First-principles data

CsSiTe$_{3}$ (space group Cc, #9) | r2SCAN+rVV10 | stiffness matrix element C$_{11}$ 20.5 GPa | stiffness matrix element C$_{12}$ 11.9 GPa | stiffness matrix element C$_{13}$ 6.0 GPa | stiffness matrix element C$_{22}$ 29.4 GPa | stiffness matrix element C$_{23}$ 8.4 GPa | stiffness matrix element C$_{33}$ 32.1 GPa
KAg2FeV2O8 (space group P-3) | r2SCAN+U and HSE06 | position of the strongest infrared absorption band 726 cm^-1 | intensity of the strongest infrared line 6858 km/mol | total IR intensity 13699 km/mol | highest polar LO phonon frequency 982 cm^-1
Fe$_{2}$Li$_{4}$SiO$_{7}$ (space group P-1, #2) | DFT-HSE06 | computed band gap 3.38 eV
Au$_{3}$Y (space group Pmmn, #59) | DFT-r2SCAN | E$_{f}$ -0.76 eV per atom
HfSeS on PdS2 | r2SCAN+rVV10 | interlayer binding energy per unit area 14.42 meV/Å² | separation between the two sheets 3.201 Å | interface dipole (ID) 0.058 eV
HgP$_{2}$ (space group Pna2$_{1}$, #33) | r2SCAN+SOC | intrinsic Seebeck coefficient along the a axis at 900 K 178 μV/K | undoped b-axis Seebeck coefficient at 900 K -84 μV/K | intrinsic Seebeck coefficient along the c axis at 900 K 48 μV/K
YGaCl (space group P-3m1) | DFT-HSE06 | computed band gap 0.00 eV
Al$_{4}$CuNiRh$_{2}$ (space group Amm2, #38), at 10 GPa | r2SCAN-L | mean density of states in a window of roughly ±0.2 eV centred on E$_{F}$ 0.369 states/eV per atom